Q: What does r2SCAN give for MgBa₃ in #123 (remark: metallic, and in good metals electrons carry most of the heat)?
A: The bulk over shear modulus is 1.45, the longitudinal sound speed is 2.50 km/s, the transverse sound speed is 1.50 km/s, the mean sound speed is 1.66 km/s, the Debye temperature is 129 K and the minimum lattice thermal conductivity is 0.21 W/(m K).

Q: What does r2SCAN give for Au₆Pd₂Hf in #12 (remark: metallic, and in good metals electrons carry most of the heat)?
A: The bulk over shear modulus is 3.99, the longitudinal sound speed is 3.55 km/s, the transverse sound speed is 1.54 km/s, the mean sound speed is 1.74 km/s, the Debye temperature is 200 K and the minimum lattice thermal conductivity is 0.55 W/(m K).

Task: estimate the r²SCAN+rVV10 result for Ag3VSe4 in P-43m.
Answer: bulk over shear modulus 3.16, longitudinal sound speed 2.59 km/s, transverse sound speed 1.22 km/s, mean sound speed 1.38 km/s, Debye temperature 135 K and minimum lattice thermal conductivity 0.30 W/(m K)

Task: estimate the r2SCAN result for Y2CoGa4Ge2 in I4/mmm (remark: metallic, and in good metals electrons carry most of the heat).
Answer: bulk over shear modulus 1.58, longitudinal sound speed 5.07 km/s, transverse sound speed 2.97 km/s, mean sound speed 3.29 km/s, Debye temperature 371 K and minimum lattice thermal conductivity 0.88 W/(m K)

Task: estimate the r2SCAN result for CrNdOS₂ in #12.
Answer: bulk over shear modulus 1.83, longitudinal sound speed 6.06 km/s, transverse sound speed 3.41 km/s, mean sound speed 3.79 km/s, Debye temperature 441 K and minimum lattice thermal conductivity 1.1 W/(m K)

Task: estimate the r2SCAN result for Ga₃Ir₂La in #63 (remark: metallic, and in good metals electrons carry most of the heat).
Answer: bulk over shear modulus 2.78, longitudinal sound speed 4.25 km/s, transverse sound speed 2.10 km/s, mean sound speed 2.35 km/s, Debye temperature 266 K and minimum lattice thermal conductivity 0.68 W/(m K)

Task: estimate the r²SCAN+rVV10 result for La2Y2S3 in C2/m (remark: metallic, and in good metals electrons carry most of the heat).
Answer: bulk over shear modulus 1.86, longitudinal sound speed 4.93 km/s, transverse sound speed 2.76 km/s, mean sound speed 3.07 km/s, Debye temperature 309 K and minimum lattice thermal conductivity 0.66 W/(m K)

Task: estimate the r2SCAN result for SnIn₄Rh₅ in #123 (remark: metallic, and in good metals electrons carry most of the heat).
Answer: bulk over shear modulus 2.96, longitudinal sound speed 4.72 km/s, transverse sound speed 2.28 km/s, mean sound speed 2.56 km/s, Debye temperature 299 K and minimum lattice thermal conductivity 0.80 W/(m K)

Q: What does r2SCAN give for Co2MnAl in P4/mmm (remark: metallic, and in good metals electrons carry most of the heat)?
A: The bulk over shear modulus is 1.62, the longitudinal sound speed is 7.00 km/s, the transverse sound speed is 4.07 km/s, the mean sound speed is 4.52 km/s, the Debye temperature is 599 K and the minimum lattice thermal conductivity is 1.7 W/(m K).

Task: estimate the r2SCAN result for NiMo₂VP₄ in #164 (remark: metallic, and in good metals electrons carry most of the heat).
Answer: bulk over shear modulus 1.44, longitudinal sound speed 7.27 km/s, transverse sound speed 4.36 km/s, mean sound speed 4.83 km/s, Debye temperature 600 K and minimum lattice thermal conductivity 1.6 W/(m K)

Task: estimate the r2SCAN result for Hf₂Na₅F₁₃ in #12.
Answer: bulk over shear modulus 2.17, longitudinal sound speed 4.30 km/s, transverse sound speed 2.30 km/s, mean sound speed 2.57 km/s, Debye temperature 324 K and minimum lattice thermal conductivity 0.89 W/(m K)

Task: estimate the r2SCAN result for Fe2CoAl in Pmmm (remark: metallic, and in good metals electrons carry most of the heat).
Answer: bulk over shear modulus 2.22, longitudinal sound speed 6.10 km/s, transverse sound speed 3.24 km/s, mean sound speed 3.62 km/s, Debye temperature 473 K and minimum lattice thermal conductivity 1.4 W/(m K)

Task: estimate the r2SCAN result for GaPt₆Y₂ in #12 (remark: metallic, and in good metals electrons carry most of the heat).
Answer: bulk over shear modulus 3.11, longitudinal sound speed 4.09 km/s, transverse sound speed 1.94 km/s, mean sound speed 2.18 km/s, Debye temperature 248 K and minimum lattice thermal conductivity 0.64 W/(m K)

Q: What does r2SCAN give for Ga₂ScY₂ in #12 (remark: metallic, and in good metals electrons carry most of the heat)?
A: The bulk over shear modulus is 1.69, the longitudinal sound speed is 4.86 km/s, the transverse sound speed is 2.79 km/s, the mean sound speed is 3.10 km/s, the Debye temperature is 319 K and the minimum lattice thermal conductivity is 0.69 W/(m K).

Task: estimate the r²SCAN+rVV10 result for alpha-beryllium iodide in #72.
Answer: bulk over shear modulus 1.60, longitudinal sound speed 2.10 km/s, transverse sound speed 1.22 km/s, mean sound speed 1.36 km/s, Debye temperature 125 K and minimum lattice thermal conductivity 0.24 W/(m K)

Task: estimate the r2SCAN result for Zn₄RhMn in #71 (remark: metallic, and in good metals electrons carry most of the heat).
Answer: bulk over shear modulus 1.80, longitudinal sound speed 5.22 km/s, transverse sound speed 2.95 km/s, mean sound speed 3.28 km/s, Debye temperature 408 K and minimum lattice thermal conductivity 1.1 W/(m K)